Simulation summary

Sc2OsPb (space group P4/mmm) by r2SCAN → volume of the unit cell (Z = 1) 83.04 Å³, volume per atom 20.76 Å³
infinite-layer NiO<sub>2</sub>Y (space group P4/mmm) by r2SCAN (remark: doubtful) → unit-cell volume (4 atoms) 46.17 Å³, volume per atom 11.54 Å³
CdI<sub>2</sub>O (space group I4/mmm) by r2SCAN+rVV10 → cell volume V (Z = 2) 205.5 Å³
Fe<sub>2</sub>K<sub>2</sub>O<sub>6</sub>Si (space group P4<sub>3</sub>) by r2SCAN+U → conventional cell volume 723.4 Å³, number of atoms in the cell 44, volume per atom 16.44 Å³
Fe<sub>3</sub>Hf<sub>2</sub>Tc (space group P6<sub>3</sub>/mmc) by r2SCAN → volume of the unit cell 179.8 Å³, number of atoms in the cell 12
rutile germanium dioxide by PBE → unit-cell volume 58.57 Å³, number of formula units Z 2, volume per atom 9.761 Å³
AuCIrY<sub>2</sub> (space group P4/mmm) by r2SCAN+SOC → conventional cell volume (5 atoms) 95.95 Å³, volume per atom 19.19 Å³
Ga<sub>4</sub>Pd<sub>2</sub>Sc<sub>3</sub> (space group P-6) by rMS-RPBEl → volume of the unit cell (Z = 1) 159.5 Å³, volume per atom 17.72 Å³
F1 K1 Se2 Zr1 (space group P2_1/m) by PBEsol → conventional cell volume 247.6 Å³, number of formula units Z 2
anti-Ruddlesden-Popper OP<sub>2</sub>Sr<sub>4</sub> (space group I4/mmm) by r2SCAN+rVV10 → volume of the unit cell (Z = 2) 364.8 Å³
Ca2InGa (space group P4/mmm) by r2SCAN → conventional cell volume 105.6 Å³, number of formula units Z 1, volume per atom 26.40 Å³
HgMgS<sub>5</sub>Zn<sub>3</sub> (space group R3m) by PBEsol → unit cell volume (hexagonal axes) 630.5 Å³, number of atoms in the cell 30
Be<sub>2</sub>CdS<sub>4</sub>Te<sub>2</sub>Zn<sub>3</sub> (space group P1) by PBEsol → unit cell volume 248.9 Å³, number of formula units Z 1
AlAs<sub>4</sub>In<sub>3</sub> (space group P-4m2) by r2SCAN+D4+SOC → unit cell volume (8 atoms) 213.3 Å³
PrVO4 (space group I41/amd) by r2SCAN+rVV10 → unit cell volume 352.8 Å³, number of formula units Z 4
ScRhGaAl4 (space group P4/mmm) by r2SCAN → unit cell volume 117.3 Å³, number of formula units Z 1